First-principles data

formula & space group & method & energy above hull [meV/atom] & cohesive energy [eV/atom] & states at Fermi level [per eV per atom] & unenhanced Sommerfeld coefficient [mJ/(mol K²)] & density [g/cm³] & formation energy with spin-orbit coupling [eV/atom] \\
\hline
V3Te4 & C2/m & r2SCAN & 0.0 & 3.89 & 0.60 & 9.94 & 6.42 & -0.588 \\